- Mg6SeS2Te3 (P31m): MACE-MPA-0+D3(BJ) (machine-learned potential) unit cell volume 338.2 Å³, number of atoms in the cell 12
- HgMg3S4 (P-4m2, #115): rSCAN unit cell volume 186.7 Å³, number of formula units Z 1
- Ca3O9Sc4 (R3, #146): r2SCAN meta-GGA unit cell volume (hexagonal axes) 625.9 Å³, number of formula units Z 3
- KNi2O4Rb3 (Amm2, #38): SevenNet-l3i5 (machine-learned potential) unit cell volume 457.2 Å³, number of formula units Z 2, volume per atom 22.86 Å³
- BO6Sc3 (Cmc21, #36): r²SCAN+rVV10 unit cell volume 400.0 Å³, number of formula units Z 4
- Be2Na6O5 (P-1, #2): DFT (PBE) unit cell volume (13 atoms) 166.8 Å³
- Ca2FeH6Ni (Fm-3m, #225): r2SCAN meta-GGA unit cell volume 341.2 Å³, number of atoms in the cell 40, volume per atom 8.530 Å³
- GeO4Ti (I41md, #109): rigid-ion Morse (force field) unit cell volume 238.2 Å³, number of atoms in the cell 24
- GdCu5 (F-43m): r2SCAN meta-GGA unit cell volume (Z = 4) 343.4 Å³
- GeLi2S3 (Cc, #9): MACE-MPA-0 (machine-learned potential) unit cell volume (24 atoms) 498.9 Å³
- InGaAlSb3 (P3m1): DFT (PBE) unit cell volume (Z = 1) 192.3 Å³
- beta-AsLiSe2: DFT (PBE) unit cell volume 362.4 Å³, number of atoms in the cell 16
- F6LaTi (Immm, #71): r²SCAN+U unit cell volume 320.8 Å³, number of formula units Z 2
- BaO3Re (P63/mmc, #194): DFT (PBEsol) unit cell volume (10 atoms) 147.4 Å³
- Al4Ga4S4Se3Te (P3m1, #156): HSE06+D3 unit cell volume (16 atoms) 391.4 Å³, volume per atom 24.46 Å³
- N3Rb (P4/mmm, #123): DFT (PBEsol) unit cell volume 76.65 Å³, number of atoms in the cell 4
- gamma-TiAl (P4/mmm): vdW-DF3-opt2 unit cell volume 31.86 Å³, number of atoms in the cell 2
- BiRhTm (P-62m, #189): r2SCAN meta-GGA unit cell volume (9 atoms) 194.0 Å³, volume per atom 21.55 Å³
- AgCsTe (Cmcm, #63): r²SCAN+rVV10 unit cell volume 492.0 Å³, number of atoms in the cell 12
- PtSnSr (P213, #198): MACE-MPA-0 (machine-learned potential) unit cell volume (Z = 4) 346.0 Å³, volume per atom 28.84 Å³
- CuNi3 (I4/mmm, #139): r2SCAN meta-GGA unit cell volume (Z = 2) 85.68 Å³
- HgZn3S4 (P3m1): Stillinger-Weber (force field) unit cell volume 168.5 Å³, number of formula units Z 1
- LiTbW2O8 (C2): r2SCAN meta-GGA unit cell volume (24 atoms) 295.4 Å³, volume per atom 12.31 Å³
- Cr2Tl (I4/mmm, #139): PET-MAD-S 1.6 (machine-learned potential) unit cell volume 92.12 Å³, number of formula units Z 2
- Ni2Sc6Si (P-62m, #189): r2SCAN meta-GGA unit cell volume 174.3 Å³, number of atoms in the cell 9
- Al8Au2CaCu2 (C2/m, #12): MACE-MPA-0 (machine-learned potential) unit cell volume 431.5 Å³, number of atoms in the cell 26
- NaSCN (Pnma): DFT (PBE) unit cell volume 320.5 Å³, number of atoms in the cell 16
- Ag3Te (Pm-3m, #221): TM unit cell volume 76.57 Å³, number of formula units Z 1
- Ag5SiO4 (Pnnm): HSE06 hybrid DFT unit cell volume (40 atoms) 578.4 Å³, volume per atom 14.46 Å³
- Mg4SSe3 (Pm-3m): optPBE-vdW unit cell volume 161.6 Å³, number of formula units Z 1, volume per atom 20.20 Å³
- CdS4SiTl2 (I-42m, #121): r²SCAN+rVV10 unit cell volume 385.1 Å³, number of formula units Z 2, volume per atom 24.07 Å³
- AuRu4Ta (F-43m, #216): MACE-MPA-0 (machine-learned potential) unit cell volume 371.3 Å³, number of formula units Z 4